orthorhombic HfNiAu (Pnma), (001) surface plane, treated as non-magnetic by r2SCAN -> surface energy σ 1.90 J m⁻²
monoclinic C8H18N2O9 (P2/c) by r2SCAN+rVV10 -> enthalpy of formation -0.70 eV atom⁻¹
orthorhombic Ta2WCN2 (Amm2) by PET-MAD-S 1.6 (machine-learned potential) -> softest optical mode frequency at q = 0 (negative if unstable) 129.7 cm^-1
WC on a SiGe(001) substrate by r2SCAN -> interface energy E_int 2.49 J m⁻²
rhombohedral CaIr3Si7 (R-3c) by r2SCAN -> Ir 5d orbital occupancy per atom 8.1, centre of gravity of the occupied Ir 5d states with respect to the Fermi energy -3.61 eV, Si 3p orbital occupancy per atom 2.7, centre of gravity of the occupied Si 3p states with respect to the Fermi energy -4.43 eV
orthorhombic Rb3Hg2Br7 (Cmmm) by r2SCAN -> r2SCAN-calculated gap in the absence of spin-orbit effects 0.24 eV
MoN2 (P-6m2) by r2SCAN -> shear elastic modulus 218 GPa, elastic modulus 541 GPa
tetragonal MnAs (P4/nmm) by r2SCAN -> magnetic moment 0.00 Bohr magnetons per atom [observed: MnAs (P63/mmc): saturation moment per atom = 1.65 μB (0 K, absolute saturation)]
tetragonal Ag2CdO4 (I4_1/a), point defect C_O, μi fixed by the host's decomposition phases by r2SCAN with HSE06 band edges -> charge-state +2 formation energy (EF at the VB maximum) 7.16 eV, charge-state +1 formation energy (EF at the VB maximum) 6.35 eV, charge-state 0 formation energy (EF at the VB maximum) 8.08 eV, charge-state -1 formation energy (EF at the VB maximum) 10.00 eV, charge-state -2 formation energy (EF at the VB maximum) 12.71 eV
NiSO4 (Cmcm) by r2SCAN+U -> electron effective mass me* along the a direction 2.1 mₑ, electron effective mass along [001] 16 mₑ
monoclinic Rb3DyO3 (C2/m) by HSE06 (remark: 4f levels left out) -> computed minimum direct band gap 3.46 eV
K2VAs2 (Ibam), at 300 K by r2SCAN+rVV10 -> cutoff frequency for 50% of the phonon heat transport 44 cm^-1, cutoff frequency for 90% of the phonon heat transport 251 cm^-1
AlxGa1−xN (x = 0.4375)/AlxGa1−xN (x = 0.0625), pseudomorphic on GaN(10−10) by HSE06 + spin-orbit coupling -> conduction band offset Ec(Al0.0625Ga0.9375N) − Ec(Al0.4375Ga0.5625N) -0.376 eV, computed band gap Eg of Al0.4375Ga0.5625N 3.911 eV, computed band gap Eg of Al0.0625Ga0.9375N 3.323 eV
triclinic BaBi6O4(AsO4)4 (P-1) by r2SCAN -> bulk modulus 54 GPa
Zr2S (P63/mmc), -1.5% uniaxial strain along [0001] by r2SCAN -> softest optical mode frequency at q = 0 (negative if unstable) 87.30 cm^-1
Cd2Zn3S4Se (I-4m2) by r2SCAN+D4 -> total (electronic + ionic) dielectric constant 9.1
hexagonal Ti4AlCO2 (P6_3/mmc) by r2SCAN -> Im ε_inter at ħω = 0.5 eV 71, Im ε_inter at ħω = 0.75 eV 56, Im ε_inter at ħω = 1 eV 25, Im ε_inter at ħω = 1.25 eV 19, Im ε_inter at ħω = 1.5 eV 21, Im ε_inter at ħω = 2 eV 19
KFe(HPO3)2 (P63mc) by r2SCAN+U and HSE06 -> frequency ω of the strongest infrared-active mode 1033 cm^-1, absolute infrared intensity of the most intense band 2881 km/mol, sum of IR intensities 8523 km/mol, wavenumber of the highest-lying longitudinal polar phonon 2561 cm^-1
monoclinic AgIn(SeO4)2 (C2/m) by r2SCAN -> electron band mass 0.42 mₑ
Sr2PdGa (R3m) by r2SCAN, from the optical spectrum -> Drude plasma frequency 3.98 eV
orthorhombic K2Li4AsP (Pmm2) by r2SCAN shifted to the HSE06 gap -> zero-frequency electronic refractive index 2.35, optical dielectric constant 5.50, refractive index at 589 nm 2.71, optical birefringence (λ → ∞) 0.091, birefringence value (Δn) at λ = 589 nm 0.295, photon energy hν at the 1 per micron onset of direct absorption 2.07 eV
monoclinic Sr5Ge5Si2 (C2/m) by r2SCAN -> 450 nm reflectance 43 %, 550 nm reflectance 38 %, 633 nm reflectance 39 %, 650 nm reflectance 39 %
Cu(H2PO2)2 (P21/c) by r2SCAN+rVV10 -> Pugh's ductility index (B/G) 1.67, longitudinal acoustic velocity 3.79 km/s, sound velocity vT (shear mode) 2.19 km/s, average speed of sound 2.43 km/s, Debye temp. 333 K, κL,min 0.96 W m-1 K-1
ThC (C2/m) by r2SCAN -> largest site-resolved magnetic moment 0.04 Bohr magnetons, μ_0M_s 0.05 T, spin polarization ratio at the Fermi energy (absolute value) 14 %
monoclinic Cs2Na3InO4 (P2_1/c) by r2SCAN -> ΔE_hull 0.0 meV atom⁻¹, cohesive energy of the solid 3.37 eV atom⁻¹, density 4.55 g/cm³
rhombohedral Y3Fe7Co2 (R-3m) by r2SCAN -> μ_0M_s 1.14 T, spin polarization at EF -51 %
monoclinic Ta5Ni (C2/m) by PET-OMat-S (machine-learned potential) (remark: without LO-TO splitting) -> highest optical phonon frequency at Γ 177 cm^-1
BaCdSn (P63/mmc) by PET-OMAD-S (machine-learned potential) -> average volume per atom 32.5 Å³/atom
orthorhombic Gd4GeO8 (Pnma) by r2SCAN -> mean net atomic charge of Gd from Bader analysis 2.15 e, mean net atomic charge of Ge from Bader analysis 2.38 e, mean net atomic charge of O from Bader analysis -1.37 e
cubic Sc3MgN (Pm-3m) by r2SCAN -> magnetic moment 0.00 Bohr magnetons per atom
tetragonal SrGaAlTe4 (P4/nbm) by r2SCAN+rVV10 -> elastic stiffness constant C11 42.3 GPa, elastic stiffness constant C12 20.8 GPa, elastic stiffness constant C13 15.8 GPa, elastic stiffness constant C33 74.4 GPa, elastic stiffness constant C44 18.7 GPa, elastic stiffness constant C66 19.0 GPa
orthorhombic CaCuO2 (Cmcm), at T = 600 K by r2SCAN -> median free path of the heat carriers 7.8 nm, median speed of heat-carrying phonons 3.8 km/s, median τ of heat-carrying phonons 2.0 ps